SnAu (P6/mmm, No. 191) (m/n superlattice, m = 1, n = 1) was studied in r2SCAN-L, where its near-Fermi-level density of states (DOS, window half-width ≈ 0.4 eV) equals 0.524 states/eV per atom. Within r²SCAN, RhPt5 (Cmmm) is found to have a density of states at the Fermi level with spin-orbit coupling of 1.26 per eV per atom and a cohesive energy per atom with spin-orbit coupling (SOC) of 5.18 eV atom⁻¹. Ag<sub>2</sub>CdSiSe<sub>2</sub>Te<sub>2</sub> (Cm, No. 8) was studied in GGA-PBEsol, where its volume per atom equals 28 Å³ per atom. ScSI (Pmmn, No. 59) was studied in r2SCAN+rVV10, where its heat of formation equals -1.9 eV atom⁻¹. SrGaTeO6 (P-31c) was studied in r²SCAN, where its local magnetic moment on O equals 0.16 μB. Within r2SCAN with spin–orbit coupling, free holes in SrZrO<sub>3</sub> (Cmcm, No. 63) is found to have a maximum S²σ/τ at 300 K of 18 ×10¹⁰ W/(m K² s) and a maximum S²σ/τ at 600 K of 40 ×10¹⁰ W/(m K² s). Within r²SCAN, Mg<sub>2</sub>CuIn (P6<sub>3</sub>/mmc, No. 194) is found to have an unscreened Drude plasma frequency ħω_p of 5.55 eV, a smallest principal value of unscreened ħω_p of 4.31 eV, a lowest-energy plasmon of 12.18 eV, a Q<sub>LSP</sub> (−ε′/ε″) at 633 nm of 0.19, a fraction of incident sunlight absorbed by an opaque specimen of 31 % and a daylight transmittance of a 10 nm film of 9 %. Within r2SCAN+U, CeAc<sub>2</sub>CrO<sub>6</sub> (Fm-3m, No. 225) is found to have a L* value of 47, a CIELAB a* of 1, a b* (CIELAB color) of -1 and a CIELAB chroma C* of 1. Sc<sub>2</sub>Cu<sub>2</sub>Al<sub>2</sub>InSn (Cmmm, No. 65) ((100) in-plane biaxial strain of +2.25%, no out-of-plane cell relaxation) was studied in HSE, where its near-Fermi-level density of states (DOS, window half-width ≈ 0.2 eV) equals 0.368 states/eV per atom, its strain energy equals 11.40 meV/atom and its mean in-plane stress σ<sub>∥</sub> (positive = tensile) equals 4.205 GPa. Within r²SCAN, Cs<sub>3</sub>MoReO<sub>8</sub> (R3m, No. 160) is found to have an electron density-of-states effective mass of 20 m₀, a 300 K effective density of conduction-band states N<sub>C</sub> of 2.2e+21 cm⁻³, an energy difference between the first and second conduction bands of 0.00 eV, a hole effective mass of 43 m₀, a hole density-of-states effective mass of 36 m₀ and an effective density of states in the valence band at 300 K of 5.3e+21 cm⁻³. Mn<sub>3</sub>Ga (112)/Ta<sub>3</sub>B<sub>2</sub> (111) was studied in r2SCAN+rVV10, where its work of separation equals 4.59 J/m^2, its closest atomic contact across the interface equals 2.09 Å and its contact potential difference equals 0.288 eV. Within r2SCAN+U, CdInVF<sub>6</sub> (C2, No. 5) is found to have an EFG tensor eigenvalue V<sub>zz</sub> for V of 8.16 ×10²¹ V/m², an electric field gradient asymmetry η at the vanadium nucleus of 0.17, a size of the V NMR quadrupolar coupling C<sub>Q</sub> of 10.3 MHz and a highest zero-field quadrupole resonance frequency of the V nuclei of 2.19 MHz. RaSr<sub>4</sub>Se<sub>5</sub> (C2/m, No. 12) was studied in r2SCAN+rVV10 shifted to the HSE06 gap, where its static refractive index n(0) equals 2.17, its high-frequency dielectric constant equals 4.72, its refractive index at 589 nm equals 2.28, its optical birefringence (λ → ∞) equals 0.004, its birefringence value (Δn) at λ = 589 nm equals 0.006 and its constringence equals 14. Within r²SCAN, ScRuGa<sub>5</sub> (P4/mmm, No. 123) is found to have an unscreened Drude plasma frequency ħω_p of 4.94 eV, a smallest principal value of unscreened ħω_p of 4.72 eV, a lowest-energy plasmon of 15.02 eV, a fraction of incident sunlight absorbed by an opaque specimen of 42 %, a daylight transmittance of a 10 nm film of 25 % and a width of the hyperbolic region of 0.00 eV. HfS<sub>3</sub> (Cmcm, No. 63) was studied in r2SCAN+rVV10 shifted to the HSE06 gap, where its calculated optical absorption onset relative to E<sub>g</sub> equals 0.60 eV, its direct absorption onset at α = 10 μm⁻¹ equals 2.85 eV, its direct-transition absorption coefficient α(589 nm) equals 0.24 per μm and its ideal solar cell efficiency for a 0.5 μm thick absorber with direct absorption only equals 12.6 %. Within r²SCAN, BaPb(BO<sub>3</sub>)<sub>2</sub> (R-3, No. 148) is found to have a VB1–VB2 splitting of 0.11 eV. Within SevenNet-l3i5 (machine-learned potential), Ca<sub>2</sub>Pd<sub>3</sub>Ga (R-3m, No. 166) is found to have an elastic stiffness coefficient c<sub>44</sub> of 16.11 GPa, a ν (Hill average) of 0.363, a longitudinal wave velocity of the polycrystalline aggregate of 4.193 km/s, a polycrystalline transverse sound velocity of 1.946 km/s and a Θ<sub>D</sub> (elastic) of 242.8 K. Within r²SCAN, Zn<sub>3</sub>GeF<sub>8</sub> (Cm, No. 8) is found to have an average partial charge on zinc by Bader partitioning of 1.52 e, an average partial charge on germanium by Bader partitioning of 1.55 e and an average partial charge on fluorine by Bader partitioning of -0.76 e. Within r2SCAN+U, a randomly mixed alloy of W<sub>0.75</sub>Rh<sub>0.25</sub>O<sub>2</sub> (P4<sub>2</sub>/mnm, No. 136) is found to have a heat of formation of -1.8 eV atom⁻¹. Within r²SCAN, Hf2Pd2InBi (I-42d) is found to have an average QTAIM atomic volume of Hf of 16.1 Å^3, an average QTAIM atomic volume of Pd of 23.5 Å^3, an average QTAIM atomic volume of In of 23.0 Å^3 and an average QTAIM atomic volume of Bi of 28.2 Å^3. Rb<sub>5</sub>OsO<sub>6</sub> (C2/m, No. 12) was studied in r²SCAN, where its effective density of states in the valence band at 300 K equals 8.6e+20 cm⁻³, its VB1–VB2 splitting in the spin channel of the VBM equals 1.68 eV and its splitting between the highest spin-up and highest spin-down valence states equals 1.45 eV. Within PET-MAD-S 1.6+D3(BJ) (machine-learned potential), an isolated sheet of Pt<sub>3</sub>PdS<sub>8</sub> (R-3m, No. 166) (1-layer) is found to have a cleaving energy of 0.5 J/m^2. Within r2SCAN+rVV10, RbAuH (Cmmm, No. 65) is found to have an electron density-of-states effective mass of 0.43 m₀, a 300 K effective density of conduction-band states N<sub>C</sub> of 7.2e+18 cm⁻³, an energy difference between the first and second conduction bands of 2.02 eV, a hole effective mass of 0.57 m₀, a hole density-of-states effective mass of 1.5 m₀ and an effective density of states in the valence band at 300 K of 4.5e+19 cm⁻³. chalcopyrite CdSiAs<sub>2</sub> was studied in r2SCAN with spin–orbit coupling, where its intrinsic σ/τ along the a axis at 600 K equals 8e-05 ×10¹⁸ per Ω m s, its intrinsic σ/τ along the a axis at 900 K equals 0.0055 ×10¹⁸ per Ω m s, its σ<sub>c</sub>/τ (undoped, 600 K) equals 9.7e-05 ×10¹⁸ per Ω m s and its σ<sub>c</sub>/τ (undoped, 900 K) equals 0.0061 ×10¹⁸ per Ω m s. CaYCu<sub>2</sub>Si<sub>2</sub> (P-3m1, No. 164) was studied in r²SCAN, where its daylight transmittance of a 10 nm film equals 41 %, its width of the hyperbolic region equals 0.15 eV and its mean imaginary part of the interband dielectric function from 800 to 2500 nm equals 34. Sr<sub>2</sub>Pt (Pnnm, No. 58) was studied in r²SCAN, where its interband part of Im ε(ω) at a photon energy of 3 eV equals 4.5 and its interband part of Im ε(ω) at a photon energy of 5 eV equals 2.6. Within r²SCAN, K<sub>3</sub>Na<sub>2</sub>InO<sub>4</sub> (P2<sub>1</sub>/c, No. 14) is found to have a dE_g/dP of 67.7 meV/GPa, a calculated ∂E<sub>g</sub>/∂(ln V) of -3.01 eV, a calculated V(∂E<sub>g</sub>^dir/∂V) of -3.08 eV and a modulus of hydrostatic compression of 44.4 GPa. HgCrPuO<sub>6</sub> (P2<sub>1</sub>/c, No. 14) was studied in r2SCAN shifted to the HSE06 gap, where its static refractive index n(0) equals 2.22, its high-frequency dielectric constant equals 4.93, its refractive index at 589 nm equals 2.35, its optical birefringence (λ → ∞) equals 0.314, its birefringence value (Δn) at λ = 589 nm equals 0.341 and its direct absorption onset at α = 1 μm⁻¹ equals 2.59 eV. Within r²SCAN, Ba<sub>4</sub>Ir<sub>3</sub>NbO<sub>12</sub> (R-3m, No. 166) (temp. 600 K) is found to have a median mean free path of heat-carrying phonons of 9.4 nm, a median speed of heat-carrying phonons of 2.3 km/s and a median heat-carrier lifetime of 4.2 ps. La<sub>2</sub>MgPdO<sub>6</sub> (P2<sub>1</sub>/c, No. 14) was studied in r²SCAN, where its number of electrons in occupied 5d states per La atom equals 1.1, its occupied La 5d band center relative to the valence band maximum equals -2.69 eV, its number of electrons in occupied 4f states per La atom equals 0.2, its occupied La 4f band center relative to the valence band maximum equals -1.79 eV, its number of electrons in occupied 4d states per Pd atom equals 7.8 and its occupied Pd 4d band center relative to the valence band maximum equals -3.67 eV. Within r2SCAN with HSE06 band edges, a Cl-on-O substitution in high-temperature clinoenstatite (MgSiO<sub>3</sub>) (8f position, fractional coordinates 0.12, 0.25, 0.16, synthesis conditions most favouring the defect) (remark: further charges may be stable) is found to have a midgap formation energy of 1.67 eV. Within r²SCAN, Rb2Na2SeTe (P4mm) is found to have a lowest optical-branch frequency at the BZ center (negative for an imaginary mode) of 53.50 1/cm, a relative permittivity ε<sub>r</sub> (electronic contribution, averaged over directions) of 3.710, a zero-frequency electronic refractive index (directional average) of 1.926 and a Δn (n<sub>e</sub> − n<sub>o</sub>) of -0.012.